{"formula": "(001)-oriented cotunnite-type EuCl2 surface", "case": "Cl-terminated, with Eu, Cl and Cl beneath", "xc": "r²SCAN+rVV10", "magnetization integrated within the sphere around each topmost Eu atom [Bohr magnetons]": 6.87}
{"formula": "BaMg4Si3", "sg": "P4/mmm", "xc": "HSE06 + spin-orbit coupling", "a-axis Seebeck coefficient αa (undoped, T = 300 K) [uV/K]": 22, "a-axis Seebeck coefficient αa (undoped, T = 600 K) [uV/K]": 32, "a-axis Seebeck coefficient αa (undoped, T = 900 K) [uV/K]": 34, "Seebeck coefficient along c at zero doping and T = 300 K [uV/K]": 78, "Seebeck coefficient along c at zero doping and T = 600 K [uV/K]": 101, "Seebeck coefficient along c at zero doping and T = 900 K [uV/K]": 98}
{"formula": "Li2TlF5", "sg": "Cmcm", "xc": "r²SCAN", "avg. Bader vol. (Li) [Å³]": 3.1, "avg. Bader vol. (Tl) [Å³]": 16.0, "avg. Bader vol. (F) [Å³]": 16.2}
{"formula": "In6GaP2Sb5", "sg": "R3m", "xc": "MACE-MPA-0 (machine-learned potential)", "cell volume per atom [Å³ per atom]": 32.4}
{"formula": "amorphous silicon-carbon-hydrogen (59 at.% Si, 13 at.% C and 28 at.% H, 1.970 g/cm3)", "xc": "r²SCAN+rVV10", "remark": "a learned potential made the glass", "Young's modulus [GPa]": 75.760, "bond length (mean) [angstrom]": 2.255, "per-atom formation energy [eV/atom]": 0.180, "pressure (p) [GPa]": -0.807}
{"formula": "Ca4Pd5As5", "sg": "Cmcm", "xc": "r²SCAN", "first-neighbor distance r(Pd–As) [angstrom]": 2.40, "first-neighbor distance r(Ca–As) [angstrom]": 3.14, "first-neighbor distance r(Ca–Pd) [angstrom]": 3.14}
{"formula": "L12 NpGa3", "xc": "r²SCAN", "interband ε2 at 3 eV": 14, "interband ε2 at 5 eV": 9.7}
{"formula": "Sr2Pt2Al", "sg": "Fdd2", "xc": "r²SCAN", "magnetic moment [Bohr magnetons per atom]": 0.00}
{"formula": "AlPS3", "sg": "C2/m", "xc": "PET-OMAD-S+D3(BJ) (machine-learned potential)", "E_form [eV/atom]": -0.63}
{"formula": "Pd7GeAs2", "sg": "I4/mmm", "xc": "r²SCAN", "cell volume per atom [Å³ per atom]": 16.0}
{"formula": "ScRu5Ga4", "sg": "P4/mmm", "xc": "r²SCAN", "average net Bader charge per Sc atom [e]": 1.49, "average net Bader charge per Ru atom [e]": -0.71, "average net Bader charge per Ga atom [e]": 0.51}
{"formula": "Sc4MnPt5", "sg": "P4/mmm", "xc": "r²SCAN", "real permittivity ε′ at 633 nm": -7.4, "imaginary part of the dielectric constant at a wavelength of 633 nm": 8.7}
{"formula": "amorphous silicon aluminum yttrium oxynitride (Al/(Si+Al+Y) = 0.405, Y/(Si+Al+Y) = 0.16, N/(N+O) = 0.25)", "xc": "HSE06", "remark": "a learned potential made the glass", "calculated bandgap with tail states [eV]": 4.25}
{"formula": "NiCu2Al2", "sg": "R-3m", "case": "Li atom occupying a Ni lattice site, 1 out of 7", "xc": "r²SCAN", "cell parameter a [angstrom]": 2.691, "cell length c [angstrom]": 30.88, "average distance from the impurity site to the 12 nearest atoms [angstrom]": 2.645, "change in cell volume per atom [%]": 0.881}
{"formula": "(110)-oriented MgCd2ZnSe4 surface", "sg": "I-4", "case": "CdZnSe2-terminated, with Se beneath, from the bulk band edges", "xc": "r²SCAN+rVV10", "CBM depth below vacuum [eV]": 4.53}
{"formula": "c-BN", "case": "Si atom occupying a B lattice site next to a C atom occupying a N lattice site", "xc": "r²SCAN", "association energy (isolated defects minus complex) for C_N[0] + Si_B[+] → (C_N-Si_B)[+] [eV]": 0.24, "association energy (isolated defects minus complex) for C_N[−] + Si_B[+] → (C_N-Si_B)[0] [eV]": 1.01}